First-principles data

Compound  Symmetry  Theory  Layer net moment [μB per formula unit]  Layer thickness between outermost nuclei [Å]  Layer spacing in the crystal [Å]  Shortest contact between layers [Å]
AgNb2F12  P-1  r²SCAN+rVV10  1  7.77  8.54  2.81
Hf2VTe6  C2/m  r²SCAN+rVV10  1.74  3.57  6.94  4.05